First-principles data

| crystal | space group | case | theory | isomer shift against Ru metal (Ru) [mm/s] | quadrupole coupling (Ru) [mm/s] | field gradient Vzz (Ru) [×10²¹ V/m²] | field gradient's asymmetry (Ru) |
|---|---|---|---|---|---|---|---|
| GeRuY | Pnma, no. 62 | 99Ru Mössbauer parameters | r2SCAN meta-GGA | -0.37 | 0.46 | 5.91 | 0.20 |
| Ga4Rh2Ru | I4/mmm, no. 139 | 99Ru Mössbauer parameters | r2SCAN meta-GGA | -0.56 | -0.22 | -2.88 | 0.00 |
| AcO6RhRu | P312, no. 149 | 99Ru Mössbauer parameters | r2SCAN meta-GGA | 0.07 | 0.33 | 4.28 | 0.46 |
| C4Ca2LaRu | C2/m, no. 12 | 99Ru Mössbauer parameters | r2SCAN meta-GGA | 0.01 | -1.77 | -22.8 | 0.11 |